Simulation summary

wurtzite CSi by r2SCAN (remark: signs depend on the cell's orientation) => piezoelectric constant d15 -0.1 pC/N, piezoelectric constant d31 -0.2 pC/N, piezoelectric constant d33 0.6 pC/N
HoRbSe4Si in P2_1/m by r2SCAN+rVV10 => hole effective mass along the b axis 0.34 m_0, hole effective mass along a 4.5 m_0, effective mass of holes along c* 5.5 m_0
K2LiIrCl6 in P-3m1 by r2SCAN+rVV10 => conduction-band effective mass 1.30 m_0
Nb2PdSi2 in C2/m by r2SCAN => mean Nb Bader volume 14.9 Å³, mean Pd Bader volume 17.6 Å³, mean Si Bader volume 14.7 Å³
MnO6PtRh in P-31c by r2SCAN => principal EFG component V_zz at the O site -12.3 ×10²¹ V/m², η_Q(O) 0.46, abs(C_Q) for O 7.64 MHz, max. NQR freq. (O) 2.21 MHz
AgAsS in Pnma by HSE06 => theoretical band-gap energy 0.6 eV
Ca2In8Zn in P4/mmm by r2SCAN => spectral extent of optical hyperbolicity 0.00 eV, mean imaginary part of the interband dielectric function from 800 to 2500 nm 67
Fm-3m Al(111) on I222 Ag2BaSnSe4(001), fit 3 by r2SCAN+rVV10 => shortest interatomic distance across the interface 2.46 Å, interface dipole potential step ΔV -0.553 eV
PbSc3 in I4/mmm by r2SCAN => ρ 6.01 g cm⁻³, energy above the lowest-energy combination of other phases 52 meV per atom, atomisation energy per atom 4.06 eV atom⁻¹, total density of states (TDOS) at E_F 0.94 per eV per atom
Ru2TaZn in P4/mmm by r2SCAN => per-atom electron population of the occupied Ta(5d) states 3.8, tantalum 5d band centre (filled states only, Fermi level at zero) -3.02 eV, per-atom electron population of the occupied Ru(4d) states 7.5, ruthenium 4d band centre (filled states only, Fermi level at zero) -2.29 eV, per-atom electron population of the occupied Zn(3d) states 9.9, zinc 3d band centre (filled states only, Fermi level at zero) -6.90 eV
β-AlInxGa1−xO3 (x = 0.25)–β-Al0.5In0.25Ga1.25O3 heterointerface, coherently strained to (001)-oriented β-Ga2O3 by a dielectric-dependent hybrid + SOC (remark: this method failed a lab check: barrier for holes) => barrier height for holes going from β-AlIn0.25Ga0.75O3 to β-Al0.5In0.25Ga1.25O3 -0.199 eV
Y8Sn3SbTe4 in R-3m by r2SCAN+rVV10 => bare Drude plasma energy 2.72 eV, unscreened plasma energy (minimum over polarisation directions) 2.67 eV, energy of the lowest-lying plasmon 14.97 eV, percentage of solar radiation absorbed by an opaque slab 61 %, luminous transmittance of a 10 nm thick film 38 %, spectral extent of optical hyperbolicity 0.00 eV
Cu2GeSe3TeZn in Cm by r2SCAN => lowest optical phonon frequency at Γ (imaginary shown as negative) 59.97 cm^-1
Co2O8P2Sr in P-1 by r2SCAN+U => elastic modulus c24 -2.5 GPa, elastic modulus c25 10.5 GPa, elastic modulus c26 5.9 GPa, elastic modulus c34 5.8 GPa, elastic modulus c35 12.0 GPa, elastic modulus c36 3.9 GPa
AuZnGe in F-43m by r2SCAN => optical reflectivity R at 450 nm 61 %, optical reflectivity R at 550 nm 47 %, optical reflectivity R at 633 nm 49 %, optical reflectivity R at 650 nm 51 %
C12H10ClF3O3 in P-1 by r2SCAN+rVV10 => E_form -0.5 eV atom⁻¹